{"compound": "Ag₂CdGeSe₂S₂", "space_group": "Fmm2", "method": "DFT-r2SCAN", "total magnetic moment per formula unit [μB]": 0.00}
{"compound": "NbMn₂Te₆", "space_group": "C2/m", "method": "r2SCAN+rVV10", "remark": "another spin order may be lower", "net magnetic moment [μB/formula unit]": 4.73}